formula; symmetry; theory; result
Bi3PSr6; P21/c, #14; r2SCAN+rVV10; "field gradient Vzz (P) 1.65 ×10²¹ V/m²; field gradient's asymmetry (P) 0.84"
Ti5Ge2Bi; I4/mcm; r2SCAN meta-GGA; "field gradient Vzz (Ge) 8.16 ×10²¹ V/m²; field gradient's asymmetry (Ge) 0.28; quadrupole coupling size (Ge) 38.7 MHz; highest NQR line (Ge) 6.41 MHz; field gradient Vzz (Bi) 14.5 ×10²¹ V/m²; field gradient's asymmetry (Bi) 0.00"
La4GeSb; P21/m; r2SCAN meta-GGA; "field gradient Vzz (Ge) -2.88 ×10²¹ V/m²; field gradient's asymmetry (Ge) 0.30; quadrupole coupling size (Ge) 13.7 MHz; highest NQR line (Ge) 2.26 MHz; field gradient Vzz (Sb) 7.10 ×10²¹ V/m²; field gradient's asymmetry (Sb) 0.80"
LaNiSb; P-6m2; r2SCAN meta-GGA; "field gradient Vzz (La) -3.95 ×10²¹ V/m²; field gradient's asymmetry (La) 0.00; quadrupole coupling size (La) 19.7 MHz; highest NQR line (La) 4.22 MHz; field gradient Vzz (Ni) 6.33 ×10²¹ V/m²; field gradient's asymmetry (Ni) 0.00"
C13H15NO2; P-1, #2; r2SCAN+rVV10; "field gradient Vzz (N) -9.96 ×10²¹ V/m²; field gradient's asymmetry (N) 0.86; quadrupole coupling size (N) 4.92 MHz; highest NQR line (N) 4.76 MHz"
Al2O7Sb2Sr; R32, #155; r2SCAN meta-GGA; "field gradient Vzz (Sr) -2.74 ×10²¹ V/m²; field gradient's asymmetry (Sr) 0.00; quadrupole coupling size (Sr) 20.2 MHz; highest NQR line (Sr) 3.37 MHz; field gradient Vzz (Al) -0.46 ×10²¹ V/m²; field gradient's asymmetry (Al) 0.00"
As4Cu3La2Pd; P-4m2, #115; r2SCAN meta-GGA; "field gradient Vzz (La) -1.15 ×10²¹ V/m²; field gradient's asymmetry (La) 0.42; quadrupole coupling size (La) 5.70 MHz; highest NQR line (La) 1.20 MHz"
Cl6Ge2LiNa; R3, #146; r2SCAN+rVV10; "field gradient Vzz (Na) 0.073 ×10²¹ V/m²; field gradient's asymmetry (Na) 0.00; quadrupole coupling size (Na) 0.184 MHz; highest NQR line (Na) 0.092 MHz; field gradient Vzz (Li) 0.043 ×10²¹ V/m²; field gradient's asymmetry (Li) 0.00"
AgCoH6K2; P-3m1, #164; r2SCAN meta-GGA; "field gradient Vzz (K) 2.48 ×10²¹ V/m²; field gradient's asymmetry (K) 0.00; quadrupole coupling size (K) 3.61 MHz; highest NQR line (K) 1.81 MHz; field gradient Vzz (Co) 1.79 ×10²¹ V/m²; field gradient's asymmetry (Co) 0.00"
ClHoO3Se; Pnma, #62; r2SCAN meta-GGA; "field gradient Vzz (Se) -36.1 ×10²¹ V/m²; field gradient's asymmetry (Se) 0.17; field gradient Vzz (Cl) 5.46 ×10²¹ V/m²; field gradient's asymmetry (Cl) 0.32; quadrupole coupling size (Cl) 10.8 MHz; highest NQR line (Cl) 5.49 MHz"
SrScCu10; Pmmm; r2SCAN meta-GGA; "field gradient Vzz (Sr) 6.21 ×10²¹ V/m²; field gradient's asymmetry (Sr) 0.00; quadrupole coupling size (Sr) 45.8 MHz; highest NQR line (Sr) 7.64 MHz; field gradient Vzz (Sc) 3.81 ×10²¹ V/m²; field gradient's asymmetry (Sc) 0.29"
Li4MnSe7Sn2; Cc, #9; r2SCAN+rVV10; "field gradient Vzz (Mn) 0.88 ×10²¹ V/m²; field gradient's asymmetry (Mn) 0.81; quadrupole coupling size (Mn) 7.04 MHz; highest NQR line (Mn) 1.92 MHz"
HfSbZr; I4/mmm, #139; r2SCAN meta-GGA; "field gradient Vzz (Hf) -23.7 ×10²¹ V/m²; field gradient's asymmetry (Hf) 0.00; quadrupole coupling size (Hf) 1933 MHz; highest NQR line (Hf) 414 MHz; field gradient Vzz (Zr) -4.79 ×10²¹ V/m²; field gradient's asymmetry (Zr) 0.87"
GeLa8Zn2; C2/m, #12; r2SCAN meta-GGA; "field gradient Vzz (Zn) -2.34 ×10²¹ V/m²; field gradient's asymmetry (Zn) 0.67; quadrupole coupling size (Zn) 6.91 MHz; highest NQR line (Zn) 1.93 MHz; field gradient Vzz (Ge) 6.39 ×10²¹ V/m²; field gradient's asymmetry (Ge) 0.56"
Cs2SSe2; Cmc21, #36; r2SCAN+rVV10; "field gradient Vzz (Se) 62.7 ×10²¹ V/m²; field gradient's asymmetry (Se) 0.07; field gradient Vzz (S) -27.4 ×10²¹ V/m²; field gradient's asymmetry (S) 0.46; quadrupole coupling size (S) 46.0 MHz; highest NQR line (S) 23.8 MHz"
MnP2S8; P-1, #2; r2SCAN+rVV10; "field gradient Vzz (Mn) 2.89 ×10²¹ V/m²; field gradient's asymmetry (Mn) 0.41; quadrupole coupling size (Mn) 23.0 MHz; highest NQR line (Mn) 6.70 MHz; field gradient Vzz (P) 2.50 ×10²¹ V/m²; field gradient's asymmetry (P) 0.49"
Co3CuLa6; P21/m, #11; r2SCAN meta-GGA; "field gradient Vzz (Cu) -1.13 ×10²¹ V/m²; field gradient's asymmetry (Cu) 0.99; quadrupole coupling size (Cu) 6.00 MHz; highest NQR line (Cu) 3.46 MHz"
Rb2Se2Te; Cmc21, #36; r2SCAN+rVV10; "field gradient Vzz (Te) -93.9 ×10²¹ V/m²; field gradient's asymmetry (Te) 0.24; field gradient Vzz (Se) 48.3 ×10²¹ V/m²; field gradient's asymmetry (Se) 0.07"
LaAu6Al; P4/mmm; r2SCAN meta-GGA; "field gradient Vzz (La) 6.54 ×10²¹ V/m²; field gradient's asymmetry (La) 0.00; quadrupole coupling size (La) 32.6 MHz; highest NQR line (La) 6.98 MHz; field gradient Vzz (Al) 0.14 ×10²¹ V/m²; field gradient's asymmetry (Al) 0.00"
NbO6ScSn; P42nm, #102; r2SCAN meta-GGA; "field gradient Vzz (Sc) 2.49 ×10²¹ V/m²; field gradient's asymmetry (Sc) 0.26; quadrupole coupling size (Sc) 13.2 MHz; highest NQR line (Sc) 2.82 MHz; field gradient Vzz (Sn) -4.42 ×10²¹ V/m²; field gradient's asymmetry (Sn) 0.00"
PbIn2NpCl8; P2/m; r2SCAN+U; "field gradient Vzz (Pb) -17.8 ×10²¹ V/m²; field gradient's asymmetry (Pb) 0.84; field gradient Vzz (In) 6.95 ×10²¹ V/m²; field gradient's asymmetry (In) 0.29; quadrupole coupling size (In) 130 MHz; highest NQR line (In) 21.5 MHz"
LaPt2Zn; Pmmn, #59; r2SCAN meta-GGA; "field gradient Vzz (La) -8.68 ×10²¹ V/m²; field gradient's asymmetry (La) 0.68; quadrupole coupling size (La) 43.2 MHz; highest NQR line (La) 8.81 MHz; field gradient Vzz (Zn) 5.91 ×10²¹ V/m²; field gradient's asymmetry (Zn) 0.39"
C20H18N2O6; P-1, #2; r2SCAN+rVV10; "field gradient Vzz (N) -9.56 ×10²¹ V/m²; field gradient's asymmetry (N) 0.02; quadrupole coupling size (N) 4.72 MHz; highest NQR line (N) 3.56 MHz"
Pd2RhTe4; C2/m, #12; r2SCAN meta-GGA; "field gradient Vzz (Pd) 1.44 ×10²¹ V/m²; field gradient's asymmetry (Pd) 0.14; quadrupole coupling size (Pd) 23.0 MHz; highest NQR line (Pd) 6.87 MHz; field gradient Vzz (Rh) -1.85 ×10²¹ V/m²; field gradient's asymmetry (Rh) 0.80"
Y3TiFe8; R3m; r2SCAN meta-GGA; "field gradient Vzz (Ti) -0.56 ×10²¹ V/m²; field gradient's asymmetry (Ti) 0.00; quadrupole coupling size (Ti) 3.33 MHz; highest NQR line (Ti) 0.714 MHz"
C26H24Cl6Ga2P2; P-1, #2; r2SCAN+rVV10; "field gradient Vzz (Ga) -1.04 ×10²¹ V/m²; field gradient's asymmetry (Ga) 0.70; quadrupole coupling size (Ga) 4.31 MHz; highest NQR line (Ga) 2.33 MHz; field gradient Vzz (P) -4.78 ×10²¹ V/m²; field gradient's asymmetry (P) 0.31"
Cu2GdLaO2Se2; P4mm, #99; r2SCAN meta-GGA; "field gradient Vzz (O) -1.19 ×10²¹ V/m²; field gradient's asymmetry (O) 0.09; quadrupole coupling size (O) 0.738 MHz; highest NQR line (O) 0.221 MHz"
Hf4Ti2Al3N3; C2/c; r2SCAN meta-GGA; "field gradient Vzz (Ti) 1.03 ×10²¹ V/m²; field gradient's asymmetry (Ti) 0.26; quadrupole coupling size (Ti) 6.16 MHz; highest NQR line (Ti) 1.31 MHz"
Cl11Hg5Rb; C2/m, #12; r2SCAN+rVV10; "field gradient Vzz (Rb) -3.46 ×10²¹ V/m²; field gradient's asymmetry (Rb) 0.59; quadrupole coupling size (Rb) 11.2 MHz; highest NQR line (Rb) 5.90 MHz"
FeY2; C2/m, #12; r2SCAN meta-GGA; "field gradient Vzz (Fe) 2.13 ×10²¹ V/m²; field gradient's asymmetry (Fe) 0.86"
Au6Ti2Zr; C2/m, #12; r2SCAN meta-GGA; "field gradient Vzz (Zr) -1.63 ×10²¹ V/m²; field gradient's asymmetry (Zr) 0.95; quadrupole coupling size (Zr) 6.92 MHz; highest NQR line (Zr) 1.85 MHz; field gradient's asymmetry (Ti) 1"
C13H9ClN4OS; P-1, #2; r2SCAN+rVV10; "field gradient Vzz (O) 13.7 ×10²¹ V/m²; field gradient's asymmetry (O) 0.23; quadrupole coupling size (O) 8.50 MHz; highest NQR line (O) 2.52 MHz; field gradient Vzz (S) -23.9 ×10²¹ V/m²; field gradient's asymmetry (S) 0.77"